Calculated properties

NaRhF4 [P21/c] / r²SCAN+SOC / valence-band spin splitting 0.00 meV / VB spin-splitting coefficient α 0.00 eV Å / conduction band spin-splitting energy 0.00 meV / conduction band spin splitting parameter α_c 0.00 eV Å
OsAl2 [I4/mmm] / r²SCAN+SOC / valence-band spin splitting 0.00 meV / VB spin-splitting coefficient α 0.00 eV Å / conduction band spin-splitting energy 0.00 meV / conduction band spin splitting parameter α_c 0.00 eV Å